Calculated properties

Formula, Space group, System, Method, Result
AgBiSeCl2, Cmcm, -, DFT-r2SCAN, net magnetic moment μ 0.00 μB/atom
wurtzite GaN, P63mc, +0.8% biaxial strain in the (11-20) plane, PBE+D3, "strain energy per atom 1.634 meV per atom; average in-plane normal stress (+ tensile, − compressive) 2.951 GPa"
cubic intermetallic IrCuAl, F-43m, -, DFT (LDA), N(E) within ~0.2 eV of EF 0.442 states/eV per atom; average electron speed at the Fermi level 5.034 10⁵ m/s
tetragonal ZnC4O4, I-4, -, DFT-r2SCAN, calculated electronic band gap 3.13 eV